Computed values

Formula & Space group & Functional & Remark & Result \\
\hline
Nb2TaSe5 & C2/m & r2SCAN+rVV10 & - & conventional cell volume (32 atoms) 689.9 Å³ \\
Ba3OTe2 & P-3m1 & r2SCAN & - & conventional cell volume (Z = 1) 209.3 Å³ \\
PtIrTi & P63/mmc & r2SCAN & - & conventional cell volume (Z = 2) 89.58 Å³ \\
cubic diamond (C) & - & AM05 & - & conventional cell volume (8 atoms) 44.82 Å³; volume per atom 5.603 Å³ \\
Mo2BaO4 & I41/amd & r2SCAN & - & conventional cell volume (28 atoms) 404.2 Å³; volume per atom 14.43 Å³ \\
Fe4ZrMg & F-43m & EAM (force field) & - & conventional cell volume (24 atoms) 336.3 Å³; volume per atom 14.01 Å³ \\
1T-NbTe2 & P-3m1 & PBE+D2 & - & conventional cell volume 80.50 Å³; number of atoms in the cell 3 \\
MgPt4Zn3 & I4/mmm & r2SCAN & - & conventional cell volume 231.4 Å³; number of formula units Z 2 \\
Pd5Th3Ba2P5 & P3m1 & r2SCAN & - & conventional cell volume 328.8 Å³; number of formula units Z 1 \\
Bi4Rh5Sr2 & Fmmm & r2SCAN & - & conventional cell volume (Z = 4) 1049 Å³; volume per atom 23.83 Å³ \\
B2PAs & I-42d & vdW-DF2 & - & conventional cell volume 214.1 Å³; number of formula units Z 4; volume per atom 13.38 Å³ \\
CuAgSb2O4 & P1 & PBEsol & doubtful: it relaxed to a cell whose proportions differ from the given one's by over 8% & conventional cell volume 130.8 Å³; number of formula units Z 1 \\
Co4Ag5Sn3 & P3m1 & MACE-MPA-0 (machine-learned potential) & - & conventional cell volume (12 atoms) 197.4 Å³; volume per atom 16.45 Å³ \\
TiTaN2 & Cmc21 & r2SCAN+SOC & - & conventional cell volume 163.8 Å³; number of formula units Z 4; volume per atom 10.24 Å³ \\
cubic double perovskite UZnBa2O6 & - & r2SCAN & - & conventional cell volume (40 atoms) 592.4 Å³ \\
CdSn2Se3 & I4/mmm & r2SCAN & - & conventional cell volume (Z = 2) 313.1 Å³; volume per atom 26.09 Å³ \\